ScLa2 (I4/mmm)
functional: DFT (LDA)
DOS within ~0.2 eV of EF: 1.742 states/eV per atom

HfZnAl (Imma)
functional: the RPA on formation and cohesion (on r2SCAN's orbitals)
atomisation energy per atom within the random phase approximation (RPA): 3.91 eV atom⁻¹
compound formation energy from RPA total energies: -0.35 eV atom⁻¹

GaRuMnW (F-43m), ruthenium-99 Mössbauer spectra
functional: DFT-r2SCAN
δIS (Ru, rel. to Ru metal): -0.19 mm/s
nuclear quadrupole coupling constant of ruthenium: 0.00 mm/s

NdRhO3(001) on an Er2O2Se(01-11) substrate
functional: r2SCAN+rVV10 with HSE06 band edges
remark: 4f levels left out
valence band discontinuity ΔEv (positive if higher in NdRhO3): -0.88 eV
conduction band discontinuity ΔEc (positive if higher in NdRhO3): -1.60 eV

In2N (I41/amd), on the lattice of Sc2N
functional: DFT-r2SCAN
lowest ω_opt(Γ) (< 0 if imaginary): -223.4 cm⁻¹

In3CuTi12 (P4/mmm)
functional: DFT-r2SCAN
mean Bader atomic volume of titanium: 15.0 Å3
mean Bader atomic volume of copper: 21.6 Å3
mean Bader atomic volume of indium: 27.8 Å3

Pb3La5Sb (P63/mcm)
functional: DFT-r2SCAN
total DOS at the Fermi energy calculated with SOC: 0.31 per eV per atom

Ga4AuCu3Sr2 (P-4m2)
functional: DFT-r2SCAN
width of the hyperbolic region: 0.00 eV
⟨ε2^inter⟩ (800–2500 nm): 36

C26H48N2O4 (P-1)
functional: r2SCAN+rVV10
electron effective mass along [100]: 2.8 m0

vanadium(III) oxybromide (Pmmn)
functional: r2SCAN+U+rVV10
modulus of elasticity in shear: 28.0 GPa
elastic modulus: 69.4 GPa
ν: 0.24
D_calc: 4.51 g cm⁻³
bulk modulus under hydrostatic loading: 32.9 GPa
Ranganathan–Ostoja-Starzewski anisotropy index: 3.9
experimental value: density 4.53 g/cm³ (X-ray density)

zinc indium selenide (P-42m)
functional: r2SCAN+rVV10
centroid of the Zn-projected phonon DOS: 142 cm⁻¹
centroid of the In-projected phonon DOS: 126 cm⁻¹
centroid of the Se-projected phonon DOS: 148 cm⁻¹

AcBrClF (R3m)
functional: r2SCAN+rVV10
formation energy per atom: -3.30 eV atom⁻¹

InAlN2 (Pmc21), N vacancy, site 2a at 0 0.19 0.59, in equilibrium with the phases into which the crystal would decompose
functional: r2SCAN with HSE06 band edges
remark: further charges may be stable
defect formation energy E^f for a mid-gap Fermi level: 1.80 eV

potassium hexahydroxoplumbate(IV) (R-3), O vacancy
functional: r2SCAN with HSE06 band edges
remark: further charges may be stable
(+2/+1) charge transition level above the VBM: 2.13 eV
(+2/+1) charge transition level below the CBM: 1.67 eV
(+1/0) charge transition level above the VBM: 3.37 eV
donor ionization energy (+1/0): 0.42 eV

Y2Ge (P-62m)
functional: DFT-r2SCAN
orbital-resolved DOS at EF for Y 4d (eV⁻¹ per Y atom): 0.39
orbital-resolved DOS at EF for Ge 4s (eV⁻¹ per Ge atom): 0.010
orbital-resolved DOS at EF for Ge 4p (eV⁻¹ per Ge atom): 0.13

C12H11Br2CuN3 (P21)
functional: r2SCAN+rVV10
net magnetization: 0.03 μ_B/atom

CaCoGeO4 (Pnma)
functional: r2SCAN+U
electron effective mass mn* (density of states): 0.28 m0
300 K effective density of conduction-band states NC: 3.6e+18 cm⁻³
separation between the lowest conduction band and the next one of the same spin: 0.41 eV
energy separation to the opposite-spin conduction band minimum: 0.07 eV
hole effective mass: 2.8 m0
valence-band density-of-states effective mass: 2.2 m0

Bi2Te2Se(0001) covered by Au(111), coincidence cell 2
functional: r2SCAN+rVV10
remark: this method failed a lab check: work of separation
work of separation: 0.662 J m⁻²

Y4Ni3Si (Pmm2)
functional: DFT-r2SCAN
imaginary part of the interband dielectric function at 0.5 eV: 61
imaginary part of the interband dielectric function at 0.75 eV: 45
imaginary part of the interband dielectric function at 1 eV: 34
imaginary part of the interband dielectric function at 1.25 eV: 30
imaginary part of the interband dielectric function at 1.5 eV: 28
imaginary part of the interband dielectric function at 2 eV: 18

scheelite hafnium germanate, Li dopant on a Ge site, 1 in 8
functional: AM05
total magnetization of the cell: 3 Bohr magnetons
maximum local spin moment: 0.403 Bohr magnetons

FeCoB metallic glass (atomic ratio Fe:Co:B = 36:34:30)
functional: DFT-r2SCAN
remark: a learned potential made the glass; this method failed its lab check
κL(300 K): 0.87 W/(m K)

HfRb4O4 (P-1)
functional: DFT-r2SCAN
Rb 4p PDOS per atom integrated over occupied states: 6.0
occupied Rb 4p band center relative to the valence band maximum: -9.89 eV
Hf 5d PDOS per atom integrated over occupied states: 2.0
occupied Hf 5d band center relative to the valence band maximum: -1.46 eV
O 2p PDOS per atom integrated over occupied states: 5.2
occupied O 2p band center relative to the valence band maximum: -0.87 eV

GaRh2Sc2 (Immm)
functional: DFT-r2SCAN
bulk modulus: 134 GPa

Mn2PtAuSb2 (R3m)
functional: DFT-r2SCAN
orbital-resolved DOS at EF for Mn 3d (eV⁻¹ per Mn atom): 0.10
orbital-resolved DOS at EF for Pt 5d (eV⁻¹ per Pt atom): 0.12
orbital-resolved DOS at EF for Au 5d (eV⁻¹ per Au atom): 0.043
orbital-resolved DOS at EF for Sb 5s (eV⁻¹ per Sb atom): 0.017
orbital-resolved DOS at EF for Sb 5p (eV⁻¹ per Sb atom): 0.29